Task: estimate the DFT (PBEsol) result for MgPb3Sn2Te6 (space group P3m1).
Answer: unit cell volume 376.9 Å³ and number of formula units Z 1

Task: estimate the hybrid DFT (HSE06) result for MgLuScB₆ (space group P6̄m2).
Answer: unit cell volume 92.50 Å³ and number of formula units Z 1